DFT results

- PdAlF6 (space group P-1), (110) surface: r2SCAN meta-GGA CO bond length after adsorption 1.119 Å